According to DFT-PBEsol, Ga2PSb (P3m1) (P3m1 order with 38% unlike pairs) has a computed band gap of 0.00 eV.
At the DFT-HSE06 level, ordered SnS0.25Se0.25Te0.5 (R-3m, #166) (using the Pb4SSeTe2 cell parameters) shows a computed band gap of 0.23 eV.
At the WC level, Cs2GaI5K2 (C2, #5) shows a computed band gap of 3.14 eV.
At the DFT-HSE06 level, FeIO2Sr (C2/m, #12) shows a computed band gap of 2.61 eV.
According to DFT-r2SCAN, As2CoLaNi (P4/nmm, #129) has a computed band gap of 0.00 eV.
At the DFT-r2SCAN level, Ag11O36V12 (Cm, #8) shows a computed band gap of 0.08 eV.
At the DFT-r2SCAN level, TaCoRu (P63/mmc) shows a computed band gap of 0.00 eV.
At the HSE06 with spin-orbit coupling level, K3InAs2 (Ibam) shows a computed band gap of 1.23 eV.
According to DFT-HSE06, ordered In0.25Al0.25Ga0.5As0.25Sb0.75 (Pm, #6) has a computed band gap of 0.20 eV.
According to DFT-HSE06, BaO6SiTe (P312, #149) has a computed band gap of 5.44 eV.
At the DFT-r2SCAN level, Al2NiRu (Fm-3m, #225) shows a computed band gap of 0.00 eV.
At the DFT-HSE06 level, C10H8B2F2 (P-1) shows a computed band gap of 2.02 eV.